First-principles data

Within DFT (LDA), Pd3P2S8 (P-3m1, no. 164) is found to have a unit cell volume of 274.7 Å³ and a number of atoms in the cell of 13. ZnKP (P6_3/mmc, no. 194) was studied in DFT (r2SCAN), where its unit cell volume (Z = 2) equals 144.8 Å³. LuLiS2 (I4_1/amd, no. 141) was studied in SCAN+rVV10, where its unit cell volume equals 302.7 Å³ and its number of atoms in the cell equals 16. Al4Ir5Hf (P4/mmm, no. 123) was studied in mBEEF, where its volume of the conventional unit cell (10 atoms) equals 137.8 Å³. Within DFT (r2SCAN), ZrHf2GeO8 (I-42m, no. 121) is found to have a cell volume V of 261.1 Å³, a number of formula units Z of 2 and a volume per atom of 10.88 Å³. Within SevenNet-l3i5 (machine-learned potential), V5Ni (Cmmm) is found to have a volume of the unit cell of 157.5 Å³ and a number of atoms in the cell of 12. Al3PAsSb (Cm, no. 8) was studied in PET-OMat-S (machine-learned potential), where its unit cell volume equals 294.8 Å³, its number of formula units Z equals 2 and its volume per atom equals 24.56 Å³. CaBa2Te3 (P-3m1, no. 164) was studied in PET-OMAD-S (machine-learned potential), where its cell volume equals 228.4 Å³ and its number of formula units Z equals 1. Within r2SCAN+rVV10, MnKAs (P4/nmm, no. 129) is found to have a unit-cell volume of 145.2 Å³ and a number of formula units Z of 2. Within DFT (LDA), Cd3Hg3Se5Te (P3m1) is found to have a unit cell volume of 345.3 Å³ and a number of atoms in the cell of 12. YTaN2 (Pnma) was studied in DFT (r2SCAN), where its unit cell volume (16 atoms) equals 200.6 Å³. Ta2CTe2 (P-3m1, no. 164) was studied in DFT (PBE), where its conventional cell volume equals 105.3 Å³ and its number of atoms in the cell equals 5. In2Pd (Fm-3m, no. 225) was studied in DFT (LDA), where its volume of the conventional unit cell equals 247.9 Å³ and its number of formula units Z equals 4. FeV3 (Fm-3m, no. 225) was studied in DFT (PBEsol), where its volume of the conventional unit cell (16 atoms) equals 190.6 Å³. SnSc2Se3S (Cm, no. 8) was studied in hybrid DFT (HSE06), where its unit cell volume equals 364.3 Å³ and its number of atoms in the cell equals 14. Within DFT (PBEsol), Cs3ClBr2 (P-3m1, no. 164) is found to have a unit cell volume of 268.2 Å³ and a number of formula units Z of 1.